formula & symmetry & method & result \\
\hline
Ba$_2$YS$_3$ & No. 164 & DFT-r2SCAN & volume of the unit cell (6 atoms) 168.5 Å³ \\
Sr$_2$ScOsO$_6$ & No. 87 & DFT-PBE & volume of the conventional unit cell (Z = 2) 260.6 Å³ \\
stannite Cu$_2$ZnSiTe$_4$ & No. 121 & r2SCAN+rVV10 & conventional cell volume 418.9 Å³; number of atoms in the cell 16 \\
CaMg$_3$ & No. 194 & MEAM (force field) & unit cell volume (Z = 2) 211.4 Å³ \\
BiO$_2$ & No. 13 & DFT-r2SCAN & unit cell volume (12 atoms) 174.6 Å³; volume per atom 14.55 Å³ \\
Ir4NbV3 & I4/mmm & DFT-PBEsol & unit cell volume (Z = 2) 224.3 Å³; volume per atom 14.02 Å³ \\
Al$_2$O$_3$ & No. 62 & SevenNet-0+D3(BJ) (machine-learned potential) & unit cell volume 209.4 Å³; number of formula units Z 4 \\
LiRhSn$_4$ & No. 140 & DFT-r2SCAN & unit cell volume (Z = 4) 502.6 Å³; volume per atom 20.94 Å³ \\